r2SCAN+U predicts that rhombohedral Ni<sub>2</sub>HfGeO<sub>6</sub> (R3, #146) has a Ni RMS displacement per axis at 298 K of 0.062 Å, a Hf RMS displacement per axis at 298 K of 0.055 Å, a Ge RMS displacement per axis at 298 K of 0.053 Å and an O RMS displacement per axis at 298 K of 0.067 Å. DFT (r2SCAN) predicts that Cu2InMnS4 (I-42m) has a Cu RMS displacement per axis at 298 K of 0.122 Å, a Mn RMS displacement per axis at 298 K of 0.108 Å, an In RMS displacement per axis at 298 K of 0.109 Å and a S RMS displacement per axis at 298 K of 0.103 Å. DFT (r2SCAN) gives trigonal Ba<sub>3</sub>Hf<sub>2</sub>TiO<sub>9</sub> (P-3m1, #164) a Ba RMS displacement per axis at 298 K of 0.075 Å, a Hf RMS displacement per axis at 298 K of 0.053 Å, a Ti RMS displacement per axis at 298 K of 0.063 Å and an O RMS displacement per axis at 298 K of 0.082 Å. DFT (r2SCAN) predicts that orthorhombic SrSbO<sub>2</sub>Cl (Cmcm, #63) has a Sr RMS displacement per axis at 298 K of 0.095 Å, a Sb RMS displacement per axis at 298 K of 0.082 Å, an O RMS displacement per axis at 298 K of 0.096 Å and a Cl RMS displacement per axis at 298 K of 0.122 Å. r2SCAN+rVV10 predicts that monoclinic CaY<sub>2</sub>Te<sub>4</sub> (P2/m, #10) has a Ca RMS displacement per axis at 298 K of 0.109 Å, an Y RMS displacement per axis at 298 K of 0.102 Å and a Te RMS displacement per axis at 298 K of 0.102 Å. r2SCAN+rVV10 predicts that tetragonal silver cadmium iodide (Ag<sub>2</sub>CdI<sub>4</sub>) (I-42m, #121) has an Ag RMS displacement per axis at 298 K of 0.233 Å, a Cd RMS displacement per axis at 298 K of 0.197 Å and an I RMS displacement per axis at 298 K of 0.189 Å. DFT (r2SCAN) gives trigonal NaLiNb<sub>2</sub>O<sub>4</sub> (P-3m1, #164) a Na RMS displacement per axis at 298 K of 0.081 Å, a Li RMS displacement per axis at 298 K of 0.116 Å, a Nb RMS displacement per axis at 298 K of 0.045 Å and an O RMS displacement per axis at 298 K of 0.063 Å. DFT (r2SCAN) predicts that rhombohedral Ca<sub>3</sub>RuO<sub>6</sub> (R-3, #148) has a Ca RMS displacement per axis at 298 K of 0.081 Å, a Ru RMS displacement per axis at 298 K of 0.064 Å and an O RMS displacement per axis at 298 K of 0.087 Å. DFT (r2SCAN) predicts that monoclinic Sn<sub>2</sub>OF<sub>5</sub> (C2/m, #12) has a Sn RMS displacement per axis at 298 K of 0.090 Å, an O RMS displacement per axis at 298 K of 0.096 Å and a F RMS displacement per axis at 298 K of 0.136 Å. DFT (r2SCAN) gives trigonal Hf<sub>2</sub>(CN<sub>2</sub>)N<sub>2</sub> (P-3m1, #164) a Hf RMS displacement per axis at 298 K of 0.066 Å, a C RMS displacement per axis at 298 K of 0.089 Å and a N RMS displacement per axis at 298 K of 0.093 Å. r2SCAN+rVV10 gives Rb2CuCl4 (Cmce) a Rb RMS displacement per axis at 298 K of 0.158 Å, a Cu RMS displacement per axis at 298 K of 0.129 Å and a Cl RMS displacement per axis at 298 K of 0.152 Å. DFT (r2SCAN) gives tetragonal MgZn<sub>2</sub>WN<sub>4</sub> (I-42m, #121) a Mg RMS displacement per axis at 298 K of 0.078 Å, a Zn RMS displacement per axis at 298 K of 0.078 Å, a W RMS displacement per axis at 298 K of 0.056 Å and a N RMS displacement per axis at 298 K of 0.074 Å. r2SCAN+U gives rhombohedral ZnFeTi(PO<sub>4</sub>)<sub>3</sub> (R3c, #161) a Zn RMS displacement per axis at 298 K of 0.112 Å, a Fe RMS displacement per axis at 298 K of 0.071 Å, a Ti RMS displacement per axis at 298 K of 0.068 Å, a P RMS displacement per axis at 298 K of 0.069 Å and an O RMS displacement per axis at 298 K of 0.099 Å. DFT (r2SCAN) gives cubic HfRuTe (F-43m, #216) a Hf RMS displacement per axis at 298 K of 0.061 Å, a Ru RMS displacement per axis at 298 K of 0.061 Å and a Te RMS displacement per axis at 298 K of 0.062 Å. DFT (r2SCAN) gives hexagonal KCuSe (P6<sub>3</sub>/mmc, #194) a K RMS displacement per axis at 298 K of 0.130 Å, a Cu RMS displacement per axis at 298 K of 0.115 Å and a Se RMS displacement per axis at 298 K of 0.109 Å. DFT (r2SCAN) gives lambda-lanthanum borate a La RMS displacement per axis at 298 K of 0.071 Å, a B RMS displacement per axis at 298 K of 0.076 Å and an O RMS displacement per axis at 298 K of 0.091 Å. r2SCAN+rVV10 predicts that monoclinic MnSn<sub>2</sub>Te<sub>4</sub> (C2/m, #12) has a Mn RMS displacement per axis at 298 K of 0.137 Å, a Sn RMS displacement per axis at 298 K of 0.135 Å and a Te RMS displacement per axis at 298 K of 0.123 Å. DFT (r2SCAN) gives cubic ThPb<sub>3</sub> (Pm-3m, #221) a Th RMS displacement per axis at 298 K of 0.149 Å and a Pb RMS displacement per axis at 298 K of 0.127 Å. DFT (r2SCAN) gives tetragonal Fe<sub>6</sub>GaSi (P4/mmm, #123) a Fe RMS displacement per axis at 298 K of 0.068 Å, a Ga RMS displacement per axis at 298 K of 0.068 Å and a Si RMS displacement per axis at 298 K of 0.071 Å. DFT (r2SCAN) predicts that xenotime-type scandium phosphate has a Sc RMS displacement per axis at 298 K of 0.062 Å, a P RMS displacement per axis at 298 K of 0.056 Å and an O RMS displacement per axis at 298 K of 0.077 Å. DFT (r2SCAN) gives Dy2CuB8O16 (P21/c) a Dy RMS displacement per axis at 298 K of 0.067 Å, a Cu RMS displacement per axis at 298 K of 0.075 Å, a B RMS displacement per axis at 298 K of 0.071 Å and an O RMS displacement per axis at 298 K of 0.086 Å.